Calculated properties

r2SCAN gives monoclinic Li₁₈CaMg₂Hf₆Zr₆N₂₄ (C2/m) a formation energy of -1.36 eV per atom.
HSE06 predicts that Cu3ScO6 (Cmmm) has a formation energy of -1.13 eV per atom.
r2SCAN gives orthorhombic Sc₆Pd₅Zn (Cmmm) a formation energy of -0.82 eV per atom.
r²SCAN+rVV10 gives trigonal Li₂NpBr₆ (P3̄1m) a formation energy of -1.67 eV per atom.
PBEsol gives K3LaY2Te6 (C2/m) a formation energy of -1.41 eV per atom.
r2SCAN predicts that trigonal YbMg₂N₂ (P3̄m1) has a formation energy of -0.98 eV per atom.
vdW-DF-cx predicts that cubic CrMnIrSi (F4̄3m) (remark: doubtful: it includes the strain energy of another functional's geometry) has a formation energy of -0.37 eV per atom.
r2SCAN predicts that trigonal AuSnSb (P3m1) has a formation energy of -0.05 eV per atom.